DFT results

crystal & space group & case & method & calculated smallest direct gap [eV] \\
\hline
Tl2SeCl4Br2 & I4/mmm & +3% biaxial strain in the (001) plane, other dimensions held & DSH & 4.069 \\
NaLi2Sb & Fm-3m & - & AM05 & 1.632 \\
BaCa3Ge4O12 & Pm & - & LC-ωPBE & 8.621 \\
Ge6SnSe8 & R-3 & - & TASK & 0.870 \\